| crystal | symmetry | theory | remark | excess enthalpy over a mechanical mixture of I4/mmm Ba$_{4}$BiTe$_{2}$Br and I4/mmm Ca$_{4}$BiTe$_{2}$Br [meV atom⁻¹] |
|---|---|---|---|---|
| Ba$_{3}$CaBiTe$_{2}$Br | Immm, no. 71 | HSE | doubtful: the cell and its end members may not have kept one structure | 36.16 |